Calculated properties

Compound, Symmetry, System, Functional, Remark, Result
HfAg4Zn5, P4/mmm, -, r2SCAN meta-GGA, -, ε1 at 633 nm -14; imaginary part of the relative permittivity at 633 nm 7.3
Ag2HgO2, P43212, -, TASK, -, theoretical TASK band gap indirectness (E_dir − Eg) 0.00 eV
Rb3LaCl6, C2/m, -, optB88-vdW, -, enthalpy of formation -2.42 eV atom⁻¹
rhombohedral GeSbZr2, "R-3m, #166", -, r2SCAN meta-GGA, -, ρλ along the worst axis 36.4 ×10⁻¹⁶ Ω m²
germanium(001)–lutetium interface, -, -, r2SCAN with HSE06 band edges, -, n-type Schottky barrier height 0.0322 eV; p-type Schottky barrier height 0.620 eV
orthorhombic In5La4Se13, "Pbam, #55", -, DFT (PBEsol), -, mean atomic volume 26.3 Å^3/atom
orthorhombic KO8SbV2, "Pnma, #62", -, r2SCAN meta-GGA, -, one-dimensional rms displacement of K atoms at 298 K 0.159 Å; one-dimensional rms displacement of V atoms at 298 K 0.084 Å; one-dimensional rms displacement of Sb atoms at 298 K 0.076 Å; one-dimensional rms displacement of O atoms at 298 K 0.121 Å
orthorhombic AuCo5, "Cmmm, #65", -, PBEsol+DMFT, -, theoretical bandgap energy 0.00 eV
orthorhombic Mn2O5Sr2(010) slab, "Pbam, #55", "a half-occupied layer of O termination above O and Mn, from the bulk band edges", HSE06 hybrid DFT, -, surface IP 6.26 eV
hexagonal GeSnSr, "P63/mmc, #194", -, r2SCAN meta-GGA, -, Sr 4d projected DOS at the Fermi level (states/eV per Sr atom) 0.079; Sn 5s projected DOS at the Fermi level (states/eV per Sn atom) 0.033; Sn 5p projected DOS at the Fermi level (states/eV per Sn atom) 0.079; Ge 4s projected DOS at the Fermi level (states/eV per Ge atom) 0.036; Ge 4p projected DOS at the Fermi level (states/eV per Ge atom) 0.093
WCl6, R-3, at 6 GPa, r2SCAN+D3(BJ), doubtful, electron effective mass 0.98 mₑ
Ba4TeS3, Cmmm, at 300 K, r2SCAN+rVV10, -, frequency below which phonons contribute 50% of κL in 100 nm grains 46 cm⁻¹; frequency below which phonons contribute 90% of κL in 100 nm grains 100 cm⁻¹